Simulation summary

crystal & symmetry & functional & result \\
\hline
AlBiO₃ & #148 & r²SCAN+rVV10 & calculated least direct gap slope with log volume 1.63 eV; hydrostatic bulk modulus 24.7 GPa \\
La4V5Si4O22 & P-1 & r²SCAN+U & calculated least direct gap slope with log volume -0.57 eV; log moment slope with log volume 0.11; hydrostatic bulk modulus 163 GPa \\
PtY₂BaO₅ & #127 & r2SCAN & calculated least direct gap slope with log volume -1.08 eV; hydrostatic bulk modulus 149 GPa \\